MoB₂O₆ (C2); r2SCAN; bulk over shear modulus: 1.50; longitudinal sound speed: 5.63 km/s; transverse sound speed: 3.35 km/s; mean sound speed: 3.71 km/s; Debye temperature: 500 K; minimum lattice thermal conductivity: 1.4 W/(m K)
BiLaCa₃Te₃ (P4/mmm); r2SCAN; formation energy: -1.72 eV per atom